DFT results

monoclinic LuMnF7 (P2_1/m) by r²SCAN+U -> energy of formation -3.35 eV per atom
rhombohedral NaZn4P3 (R-3m) by r2SCAN meta-GGA -> energy above hull 0.0 meV/atom, cohesive energy 2.53 eV/atom, density 4.25 g/cm³
cubic HfPdNiAl (F-43m) by GGA-PBEsol -> density of states within about 0.2 eV of the Fermi level 0.651 states/eV per atom, mean Fermi velocity 4.186 10⁵ m/s
trigonal Mg7Au2 (P-3m1) by r2SCAN meta-GGA -> unscreened plasma energy of free electrons 6.52 eV, least unscreened plasma energy over polarisations 6.10 eV, lowest plasmon 10.21 eV, plasmonic quality −ε1/ε2 at 633 nm 1.5, sunlight absorbed by an opaque piece 18 %, daylight through a 10 nm film 23 %
monoclinic Ta2CrMn2Fe (C2/m) by PET-OMat-S (machine-learned potential) -> bulk modulus 206 GPa
hexagonal CdHfZn4 (P6/mmm) by PET-OMAD-S (machine-learned potential) -> lowest optical phonon at the zone centre (negative if imaginary) 85.27 cm⁻¹
Cs2Ni2Mo3O12 (P213) by r²SCAN+U -> bulk over shear modulus 1.55, longitudinal sound speed 4.50 km/s, transverse sound speed 2.65 km/s, mean sound speed 2.94 km/s, Debye temperature 344 K, minimum lattice thermal conductivity 0.84 W/(m K)
hexagonal Mg2PdAl (P6_3/mmc) by r2SCAN meta-GGA -> mean Bader basin volume (Mg) 6.9 Å³, mean Bader basin volume (Pd) 43.1 Å³, mean Bader basin volume (Al) 15.1 Å³
Se0.48Te0.3As0.11S0.11 glass by r²SCAN+rVV10 -> density 4.604 g/cm³, mean coordination 2.197, mean bond length 2.492 Å
monoclinic TlCaMnBr5 (C2/c) by r²SCAN+U+rVV10 -> field gradient Vzz (Tl) 13.9 ×10²¹ V/m², field gradient's asymmetry (Tl) 0.10, field gradient Vzz (Ca) -2.29 ×10²¹ V/m², field gradient's asymmetry (Ca) 0.09, quadrupole coupling size (Ca) 2.26 MHz, highest NQR line (Ca) 0.483 MHz
monoclinic C10H15N3O5 (P2_1) by r²SCAN+rVV10 shifted to the HSE06 gap -> refractive index at 589 nm (at 39° from a) 1.56, refractive index at 589 nm (along b) 1.70, refractive index at 589 nm (at 42° from c) 1.83
orthorhombic NiI2F2 (Cmmm) by r²SCAN+U+rVV10 -> site moments (Ni) 1.26 μB, site moments (F) -0.04 μB
orthorhombic Sr2SnGe2 (Cmmm) by r2SCAN meta-GGA -> unscreened plasma energy of free electrons 4.03 eV, least unscreened plasma energy over polarisations 3.53 eV, lowest plasmon 12.58 eV, plasmonic quality −ε1/ε2 at 633 nm 0.03, sunlight absorbed by an opaque piece 50 %, daylight through a 10 nm film 36 %
monoclinic TiPtCu2 (P2_1/m) by HSE06 hybrid DFT -> volume 13.8 Å³ per atom
trigonal BaRu2O6 (P-31m) by r2SCAN meta-GGA -> shear modulus 37.6 GPa, Young's modulus 100 GPa, Poisson ratio 0.33, density 5.38 g/cm³, hydrostatic bulk modulus 90.4 GPa, universal anisotropy index 1.2
tetragonal Ca2MgPd3As4 (P-4m2) by r2SCAN meta-GGA -> volume 19.6 Å³ per atom
orthorhombic HfCuAl2 (Cmcm) by r2SCAN meta-GGA -> states at the Fermi level per eV per atom of its element (Hf 5d) 1.44, states at the Fermi level per eV per atom of its element (Cu 3d) 0.18, states at the Fermi level per eV per atom of its element (Al 3p) 0.31
monoclinic RhAs2 (P2_1/c) by r2SCAN meta-GGA -> rms displacement at 298 K (Rh, a) 0.056 Å, rms displacement at 298 K (Rh, b) 0.054 Å, rms displacement at 298 K (Rh, c) 0.055 Å, rms displacement at 298 K (As, a) 0.063 Å, rms displacement at 298 K (As, b) 0.060 Å, rms displacement at 298 K (As, c) 0.062 Å
cubic VPt3 (Pm-3m) by GGA-PBEsol (remark: without LO-TO splitting) -> top optical phonon 186 cm⁻¹
monoclinic TlAgPuBr5 (C2/c) by r²SCAN+U -> mean Bader charge (Tl) 0.75 e, mean Bader charge (Ag) 0.51 e, mean Bader charge (Pu) 1.95 e, mean Bader charge (Br) -0.64 e
orthorhombic ZnP2(100) surface (Pna2_1), slab thickness = 4.6 Å by r²SCAN+D3(BJ) -> surface electron affinity 3.39 eV
rutile TiO2 (P42/mnm), at 2.5 GPa by GGA-PBEsol -> lowest optical phonon at the zone centre (negative if imaginary) 87.73 cm⁻¹
MgZnSe2 (P3m1), Zn on Se's site, site 1a at 0 0 0.62 by r²SCAN+rVV10 with HSE06 band edges (remark: further charges may be stable) -> zero phonon line (hole capture at charge +1) 1.43 eV, relaxation energy (hole capture at charge +1) 0.61 eV, mean phonon energy (hole capture at charge +1) 18 meV, lower bound on the Huang Rhys factor (hole capture at charge +1) 33.0, classical barrier to nonradiative capture (hole capture at charge +1) 0.28 eV, emission peak if radiative (hole capture at charge +1) 0.82 eV
Ti6FeNi (I4/mmm) by r2SCAN meta-GGA -> Curie Weiss temperature 222 K